First-principles data

Crystal	Symmetry	Functional	Result
rhombohedral C2KO6Tl	R-3	MACE-MPA-0+D3(BJ) (machine-learned potential)	cell volume V (hexagonal axes) 423.8 Å³; number of formula units Z 3; volume per atom 14.13 Å³
Fe11Co3Ir2	Pm-3m	r2SCAN	conventional cell volume (16 atoms) 193.4 Å³
bct In	-	r2SCAN	volume of the conventional unit cell (2 atoms) 52.60 Å³
monoclinic CHfNTi	Pm	PBEsol	cell volume V 172.5 Å³; number of atoms in the cell 16
tetragonal LaNiAs2 (lanthanum nickel arsenide)	P4/nmm	r2SCAN	unit cell volume 163.7 Å³; number of formula units Z 2; volume per atom 20.46 Å³
cubic Hf	Fm-3m	optB88-vdW	volume of the conventional unit cell 89.38 Å³; number of atoms in the cell 4
In4P2BiSb	P3m1	optB88-vdW	unit cell volume 254.7 Å³; number of atoms in the cell 8
hexagonal Y5Si3 (yttrium silicide)	P6_3/mcm	r2SCAN	cell volume 396.2 Å³; number of atoms in the cell 16
Janus SSeSn	-	PBE+D3(BJ)	unit-cell volume 71.76 Å³; number of atoms in the cell 3
orthorhombic HfTiS2 (hafnium titanium sulfide)	Imm2	PBEsol	conventional cell volume 124.7 Å³; number of formula units Z 2
orthorhombic CsRbS2Te	Pmn2_1	r2SCAN+rVV10	volume of the conventional unit cell 331.7 Å³; number of formula units Z 2
monoclinic HgZn2Se3 (mercury zinc selenide)	Cc	r2SCAN+rVV10	cell volume V (24 atoms) 586.1 Å³
orthorhombic intermetallic LiCuZn6	Pmm2	r2SCAN	volume of the unit cell (Z = 1) 107.4 Å³; volume per atom 13.42 Å³
KNaBa7Al12O24Te	Pm	r2SCAN	cell volume V 899.3 Å³; number of formula units Z 1
orthorhombic intermetallic Mg3CuZn2	Cmcm	r2SCAN	unit cell volume (24 atoms) 413.5 Å³
orthorhombic intermetallic Ba2Au2In	Immm	PET-MAD-S 1.6 (machine-learned potential)	unit cell volume (Z = 2) 308.6 Å³; volume per atom 30.86 Å³
tetragonal intermetallic ZrVSn	I4/mmm	r2SCAN+D3(BJ)-ATM+SOC	volume of the conventional unit cell (Z = 4) 232.4 Å³
trigonal Ga8S3Se3Te2	P3m1	PET-OMat-S+D3(BJ) (machine-learned potential)	conventional cell volume 393.7 Å³; number of formula units Z 1
cubic perovskite F3NiTl	-	HSE06	cell volume V 69.80 Å³; number of formula units Z 1
In3Ga2P2As3	Cm	MACE-MPA-0 (machine-learned potential)	volume of the unit cell 518.9 Å³; number of atoms in the cell 20; volume per atom 25.95 Å³
NbSbO4	Pnc2	r2SCAN+U	unit cell volume (12 atoms) 162.5 Å³; volume per atom 13.54 Å³
vacancy-ordered double perovskite Cs2I6Pd	-	PBEsol	cell volume V (36 atoms) 1396 Å³
ilmenite-type LiNbO3	-	PBEsol	unit cell volume (hexagonal axes) 331.3 Å³; number of formula units Z 6; volume per atom 11.04 Å³
AgF	P63/mmc	WC	volume of the unit cell 54.47 Å³; number of atoms in the cell 4